Simulation summary

When KRbCs₂H₄ in Cmmm, No. 65 is calculated with r2SCAN, the mean interatomic distance between cesium and its 6 nearest neighbouring atoms is 3.078 Å.